Computed values

[r2SCAN] triclinic CuVO3F (space group P-1): bulk modulus = 115 GPa
[r2SCAN] tetragonal Ba3TiO5 (space group P4/mmm): bulk modulus = 104 GPa
[r2SCAN] orthorhombic Ta4Mo3Ir (space group Pmmm): bulk modulus = 255 GPa
[r2SCAN+rVV10] tetragonal TiTaSe (space group P4/nmm): bulk modulus = 73 GPa
[PBEsol] orthorhombic In3Ga3As2Sb4 (space group C222), periodic 1/1 multilayer: bulk modulus = 62 GPa
[r2SCAN] Cu3CrSe4 (space group P-43m): bulk modulus = 37 GPa
[r2SCAN] orthorhombic WCoSi (space group Pnma): bulk modulus = 274 GPa
[r2SCAN] CsCl-type UAs: bulk modulus = 103 GPa; vs experiment: bulk modulus 121.6 GPa (8-coordinate, high-pressure phase)